Calculated properties

Within PET-OMAD-S (machine-learned potential), InHfC₂ (P2/m) is found to have a conventional cell volume (12 atoms) of 155.1 Å³.
CdNaCsSe₂ (I4̄m2) was studied in PET-OMat-S (machine-learned potential), where its conventional cell volume equals 322.4 Å³ and its number of formula units Z equals 2.
Al₂InSb₃ (P3m1) was studied in SevenNet-l3i5 (machine-learned potential), where its volume of the unit cell (Z = 1) equals 193.5 Å³.
Within hybrid DFT (HSE06), PtIn2GeO6 (R3) is found to have a cell volume (hexagonal axes, Z = 3) of 354.9 Å³.
Within r²SCAN+rVV10, Hg4SnSe6 (C222) is found to have a unit cell volume of 639.1 Å³ and a number of atoms in the cell of 22.
Within DFT (r2SCAN), Sc₆CN₂ (C2/m) is found to have a unit cell volume of 296.4 Å³, a number of atoms in the cell of 18 and a volume per atom of 16.47 Å³.
Within rev-vdW-DF2, SiGe (R-3m) is found to have a unit cell volume (hexagonal axes) of 264.3 Å³ and a number of formula units Z of 6.
Within GFN1-xTB (tight binding), ordered Ge₀.₈Sn₀.₂ (I4̄m2) is found to have a unit cell volume (20 atoms) of 516.0 Å³.
TiMoCN (Pm) was studied in DFT-PBEsol, where its unit cell volume equals 78.68 Å³ and its number of formula units Z equals 2.
PbMg₃Se₂Te₂ (Fmm2) was studied in DFT-PBEsol, where its cell volume (32 atoms) equals 1016 Å³.
Within DFT-PBE, PdYSb (P6₃mc) is found to have a unit cell volume of 426.6 Å³, a number of formula units Z of 6 and a volume per atom of 23.70 Å³.
Within DFT (r2SCAN), Pd₈TaHf₅ (P4/mmm) is found to have a unit cell volume of 242.5 Å³, a number of formula units Z of 1 and a volume per atom of 17.32 Å³.
Within r²SCAN+rVV10, Ba3SmInS6 (R-3c) is found to have a volume of the conventional unit cell (hexagonal axes, 66 atoms) of 1769 Å³.
Within r²SCAN+D3(BJ), C12H10Cl2ZnN2O4 (P-1) is found to have a volume of the conventional unit cell (Z = 1) of 319.0 Å³.
W₂O₃I₄ (C2/m) was studied in r²SCAN+rVV10, where its cell volume equals 927.4 Å³ and its number of atoms in the cell equals 36.
TiCa₂GeO₆ (I4/m) was studied in MS2, where its cell volume (Z = 2) equals 216.2 Å³.
Within SevenNet-0 (machine-learned potential), Ti₂SrPbO₆ (P4mm) is found to have a cell volume V (10 atoms) of 125.6 Å³.
A15 Nb₃Si (Pm3̄n) was studied in PET-OMat-S (machine-learned potential), where its conventional cell volume (8 atoms) equals 134.8 Å³.
Within r²SCAN+rVV10, VCoCs₂S₄ (Fddd) is found to have a cell volume V of 1826 Å³, a number of formula units Z of 8 and a volume per atom of 28.53 Å³.
Within CHGNet 0.3.0 (machine-learned potential), MnSiN₂ (Pna2₁) is found to have a cell volume of 177.9 Å³, a number of atoms in the cell of 16 and a volume per atom of 11.12 Å³.
Within MACE-MPA-0+D3(BJ) (machine-learned potential), 1T-SnSe₂ is found to have a unit cell volume of 77.29 Å³ and a number of formula units Z of 1.
Ti₄C₃As (C2/m) was studied in SCAN+rVV10, where its volume of the unit cell equals 186.0 Å³ and its number of atoms in the cell equals 16.
In₄Pt₄Mg (R3̄m) was studied in DFT (r2SCAN), where its unit cell volume (hexagonal axes) equals 503.5 Å³ and its number of formula units Z equals 3.
Within hybrid DFT (HSE06), Cs₆TeSO₈F₂ (F4̄3m) is found to have a volume of the unit cell of 1821 Å³ and a number of atoms in the cell of 72.